DFT results

Crystal  Symmetry  Method  Remark  Result
BrIZr  R$\bar{3}$m  DFT-PBE  -  net magnetic moment 0.00 μB per formula unit
Mg11Ti4O16  C2  r²SCAN+U  -  total magnetization 0.00 μB per formula unit
CoFe$_2$Ni  P4/mmm  DFT-PBEsol  -  total magnetic moment 6.93 μB per formula unit
Ba$_2$FeLuO$_6$  Fm$\bar{3}$m  DFT-r2SCAN  not the ground state  net moment per formula unit 3.0 μB
Zr2Ru4SnGe  P4/mmm  r²SCAN+rVV10  -  net magnetic moment 0.00 μB/formula unit
Hf$_2$La$_3$Mg$_2$O$_{12}$Y  P1  DFT-r2SCAN  -  total magnetic moment 0.00 μB/formula unit
Co3In2  P-3m1  DFT-HSE06  another spin order may be lower  total magnetization 5.62 μB per formula unit
FeSn3O2F10  C2/m  DFT-r2SCAN  another spin order may be lower  net moment 4.40 μB/formula unit